{"compound": "Nb2SiO5", "space_group": "P63/mmc, hexagonal", "method": "r²SCAN", "unit cell volume (Z = 2) [Å³]": 173.9}